Calculated properties

* tetragonal La<sub>5</sub>P<sub>4</sub>F (space group No. 79): r2SCAN+rVV10 G-modulus 40.7 GPa, Young's modulus E 101 GPa, Poisson's ratio 0.24, density 5.31 g/cc, bulk modulus B 64.6 GPa, universal anisotropy index A^U 0.92
* orthorhombic diyttrium trisulfide (space group No. 70): r2SCAN G-modulus 32 GPa, Young's modulus E 81 GPa
* orthorhombic TiGe (space group No. 63): r2SCAN G-modulus 69.0 GPa, Young's modulus E 177 GPa, Poisson's ratio 0.28, density 6.26 g/cc, bulk modulus B 133 GPa, universal anisotropy index A^U 1.1 [expt.: TiGe (orthorhombic, Pmm2): density 5.86 g/cm³]
* trigonal Zn<sub>2</sub>InAs<sub>2</sub> (space group No. 164): r2SCAN G-modulus 23.5 GPa, Young's modulus E 62.3 GPa, Poisson's ratio 0.33, density 6.33 g/cc, bulk modulus B 59.8 GPa, universal anisotropy index A^U 0.78
* orthorhombic Ta<sub>3</sub>NbW<sub>4</sub> (space group No. 47): r2SCAN G-modulus 73.2 GPa, Young's modulus E 200 GPa, Poisson's ratio 0.37, density 16.9 g/cc, bulk modulus B 252 GPa, universal anisotropy index A^U 0.18
* orthorhombic Zr<sub>4</sub>Co<sub>2</sub>Cd<sub>2</sub>In<sub>3</sub> (space group No. 55): r2SCAN G-modulus 43 GPa, Young's modulus E 112 GPa
* tetragonal FeIrAl<sub>2</sub> (space group No. 139): r2SCAN G-modulus 121 GPa, Young's modulus E 302 GPa, Poisson's ratio 0.25, density 9.80 g/cc, bulk modulus B 199 GPa, universal anisotropy index A^U 0.33
* tetragonal Hf(P<sub>2</sub>S<sub>6</sub>)<sub>2</sub> (space group No. 88): r2SCAN G-modulus 9.3 GPa, Young's modulus E 25.0 GPa, Poisson's ratio 0.35, density 2.84 g/cc, bulk modulus B 23.7 GPa, universal anisotropy index A^U 4.1
* rhombohedral CaMn<sub>3</sub>Cl<sub>8</sub> (space group No. 166): r2SCAN+U+rVV10 G-modulus 12.2 GPa, Young's modulus E 31.1 GPa, Poisson's ratio 0.27, density 2.82 g/cc, bulk modulus B 19.9 GPa, universal anisotropy index A^U 2.2
* tetragonal Sc<sub>4</sub>P<sub>3</sub>S (space group No. 139): r2SCAN G-modulus 75 GPa, Young's modulus E 181 GPa
* tetragonal CuScOSe (space group No. 129): r2SCAN G-modulus 36.6 GPa, Young's modulus E 97.8 GPa, Poisson's ratio 0.34, density 5.73 g/cc, bulk modulus B 99.2 GPa, universal anisotropy index A^U 2.2
* hexagonal Mg<sub>2</sub>CuAl (space group No. 194): r2SCAN G-modulus 44.7 GPa, Young's modulus E 110 GPa, Poisson's ratio 0.23, density 3.33 g/cc, bulk modulus B 66.4 GPa, universal anisotropy index A^U 0.24